First-principles data

PBEsol gives LaZnGe (Cmcm) a conventional cell volume of 268.0 Å³, a number of atoms in the cell of 12 and a volume per atom of 22.33 Å³.

r²SCAN predicts that NbSb (P6<sub>3</sub>/mmc) has a conventional cell volume (4 atoms) of 84.68 Å³ and a volume per atom of 21.17 Å³.

N12 predicts that Ba<sub>2</sub>Mg<sub>3</sub>Ag (R-3m) has a conventional cell volume (hexagonal axes) of 561.9 Å³ and a number of atoms in the cell of 18.

rev-vdW-DF2 predicts that GeGa<sub>2</sub>Se<sub>4</sub> (R-3m) has a conventional cell volume (hexagonal axes) of 466.0 Å³ and a number of atoms in the cell of 21.